First-principles data

r2SCAN+rVV10 with HSE06 band edges predicts that an In antisite on the Bi site (InBi) in BiInS3 (Pnma, #62) (remark: further charges may be stable) has a ZPL (e⁻ capture at q = +2) of 1.98 eV, a relaxation energy for electron capture in charge state +2 of 2.11 eV, an average phonon energy for electron capture in charge state +2 of 13 meV, a lower limit on the Huang–Rhys factor for electron capture by a center of charge +2 of 158.4 and a classical barrier for nonradiative electron capture in the +2 charge state of 0.00 eV.
r2SCAN+rVV10 predicts that K4ZnP2 (R-3m, #166) has a principal EFG component Vzz at the Zn site of -17.2 ×10²¹ V/m², an asymmetry parameter η of the Zn EFG tensor of 0.00, an abs(CQ) for Zn of 50.8 MHz, a highest nuclear quadrupole resonance frequency of zinc of 15.2 MHz, a principal EFG component Vzz at the P site of 1.99 ×10²¹ V/m² and an asymmetry parameter η of the P EFG tensor of 0.00.
PET-OMat-S (machine-learned potential) predicts that a (0001) slab of Fe3Co4Ge2 (P-3m1, #164) (thickness t = 7.4 Å) has a surface formation energy of 2.2 J m-2.
r2SCAN gives Sc2InC (R-3m) an occupation n_3d per Sc atom of 1.7, an occupation n_5s per In atom of 1.3, an indium 5s band centre (filled states only, Fermi level at zero) of -4.92 eV, an occupation n_5p per In atom of 2.3, an indium 5p band centre (filled states only, Fermi level at zero) of -1.94 eV and an occupation n_2p per C atom of 3.5.
r2SCAN predicts that HfCrSb4 (Cm, #8) has an average Bader volume of Hf of 15.3 Å3, an average Bader volume of Cr of 13.7 Å3 and an average Bader volume of Sb of 28.8 Å3.
r2SCAN+rVV10 predicts that LuYO2(O2) (P3m1, #156) has a net magnetization of 0.0 Bohr magnetons per atom.
r2SCAN predicts that Y5Sb3F (P63/mcm, #193) has a formation energy relative to the convex hull of 100 meV per atom, an energy of cohesion of 4.77 eV/atom, a ρ of 6.31 g/cm3 and a formation energy per atom including spin-orbit coupling of -1.530 eV/atom.
r2SCAN predicts that NbTi3O8 (C2/m, #12) has an a-axis lattice constant of 9.320 angstrom, a lattice constant b of 5.961 angstrom and a lattice parameter c of 4.660 angstrom.